DFT results

formula, symmetry, theory, hole mass (in the ab plane) [m_e], hole mass (along c) [m_e]
K₃O₈RbS₂, P-3m1, r²SCAN, 9.4, 18